| compound | space group | theory | λep |
|---|---|---|---|
| Nb4SiC3 | P63/mmc | linear response in PBEsol | 0.70 |